Compound & Symmetry & Functional & Imaginary part of the interband dielectric function at 3 eV & Imaginary part of the interband dielectric function at 5 eV \\
\hline
La8AuZn2 & #12 & r²SCAN & 8.3 & 5.0 \\